Calculated properties

Formula & Space group & System & Functional & Remark & Result \\
\hline
amorphous Nd0.6Hf0.4O1.7 on GaN & - & - & r2SCAN with hybrid band edges & a learned potential made the glass; this method failed a lab check: barrier for electrons; 4f levels left out & electron barrier 1.75 eV \\
alpha-quartz SiO₂ & #154 & magnesium-copper pair (Mg_Si–Cuᵢ) & PBE0 & Mg_Si–Cu_i(+1) can rearrange into a lower defect; Mg_Si–Cu_i can rearrange into a lower defect; the host may rearrange around Mg_Si(0) & binding energy (positive if they attract) (Mg_Si(0) + Cu_i(+1) → Mg_Si–Cu_i(+1)) 2.93 eV \\